With HSE06+D3, we obtain for Sc4SeSTe4 (Pm) a volume of the conventional unit cell of 282.6 Å³, a number of formula units Z of 1 and a volume per atom of 28.26 Å³. With DFT (LDA), we obtain for Mg2RhAl3 (R-3m) a volume of the conventional unit cell (hexagonal axes) of 291.4 Å³ and a number of formula units Z of 3. Calculations on Ba8AuIn2 (C2/m) with DFT-r2SCAN yield a volume of the conventional unit cell of 988.6 Å³, a number of formula units Z of 2 and a volume per atom of 44.94 Å³. With DFT-PBEsol, we obtain for SrMnGe (P4/nmm) a volume of the conventional unit cell of 142.5 Å³ and a number of formula units Z of 2.